Computed values

We ran PBE+U on Ni₄PbO₈ (R3̄m, no. 166) and found that its unit cell volume (hexagonal axes, Z = 3) is 505.0 Å³.

We ran r²SCAN+D3(BJ) on Hf₃PtS₈ (P2/m, no. 10) and found that its unit cell volume is 259.2 Å³ and its number of formula units Z is 1.